Calculated properties

According to BEEF-vdW, USi2 [I41/amd] has a cell volume of 213.0 Å³ and a number of formula units Z of 4.
At the rev-vdW-DF2 level, orthorhombic CuCoC8N12 [#65] (remark: not the ground state) shows a cell volume (Z = 2) of 645.2 Å³.
According to MACE-MPA-0 (machine-learned potential), GeSnO3 [Amm2] has a cell volume of 139.0 Å³ and a number of formula units Z of 2.
At the DFT-HSE06 level, orthorhombic tantalum niobium nitride TaNb2N3 [#38] shows a cell volume of 128.0 Å³ and a number of formula units Z of 2.
According to DFT-r2SCAN, orthorhombic scandium disilicide (ScSi2) [#63] has a cell volume (Z = 4) of 201.9 Å³ and a volume per atom of 16.82 Å³.
At the r²SCAN+rVV10 level, monoclinic C6H6AgNO2 [#14] shows a cell volume of 618.9 Å³ and a number of formula units Z of 4.
According to r²SCAN+rVV10, HgInSeI [P3m1] has a cell volume (Z = 1) of 130.3 Å³.
According to DFT-PBEsol, L12 Co3Ti has a cell volume (4 atoms) of 44.86 Å³.
At the r²SCAN+SOC level, tetragonal rubidium sodium lutetium fluoride Rb2NaLuF6 [#87] shows a cell volume (20 atoms) of 335.6 Å³.
According to DFT-r2SCAN, rock-salt rubidium chloride has a cell volume (Z = 4) of 288.9 Å³.
According to MACE-MPA-0 (machine-learned potential), monoclinic H2CdTiO4 [#6] has a cell volume of 79.93 Å³, a number of formula units Z of 1 and a volume per atom of 9.991 Å³.
At the rigid-ion Morse (force field) level, orthorhombic barium calcium titanium oxide BaCaTi2O6 [#25] (remark: doubtful) shows a cell volume of 121.1 Å³, a number of atoms in the cell of 10 and a volume per atom of 12.11 Å³.
According to DFT-r2SCAN, orthorhombic lanthanum carbide LaC8 [#69] has a cell volume (36 atoms) of 399.2 Å³ and a volume per atom of 11.09 Å³.
At the DFT-PBEsol level, tetragonal strontium rhodium oxide SrRhO [#131] shows a cell volume of 106.0 Å³ and a number of atoms in the cell of 6.
According to EAM (force field), monoclinic intermetallic CoPt2Ni3 [#12] has a cell volume (Z = 2) of 143.4 Å³.
According to RPBE, orthorhombic GaInAsSb [#25] has a cell volume of 125.5 Å³ and a number of formula units Z of 1.
At the DFT-r2SCAN level, monoclinic strontium lanthanum niobium oxide Sr2LaNbO6 [#7] shows a cell volume (20 atoms) of 299.4 Å³.
At the r²SCAN+rVV10 level, tetragonal niobium nickel silicide NbNi2Si2 [#139] shows a cell volume (10 atoms) of 126.8 Å³ and a volume per atom of 12.68 Å³.
According to DFT-PBEsol, MoCo3NiSi7 [Pmm2] has a cell volume of 156.0 Å³, a number of atoms in the cell of 12 and a volume per atom of 13.00 Å³.
According to DFT (LDA), monoclinic cesium calcium zinc sulfide Cs2CaZn2S4 [#12] has a cell volume of 434.1 Å³, a number of formula units Z of 2 and a volume per atom of 24.12 Å³.
At the DFT-HSE06 level, orthorhombic La2Zn2GeSn [#38] shows a cell volume of 298.6 Å³ and a number of atoms in the cell of 12.
According to DFT-PBEsol, monoclinic WNbTaHfC4 [#8] has a cell volume of 176.4 Å³ and a number of atoms in the cell of 16.
At the WC level, Zn6S2Se3Te [P3m1] shows a cell volume of 266.4 Å³ and a number of formula units Z of 1.
According to r²SCAN+D3(BJ)+SOC, Y4AgZn [P4/mmm] has a cell volume (6 atoms) of 158.7 Å³ and a volume per atom of 26.46 Å³.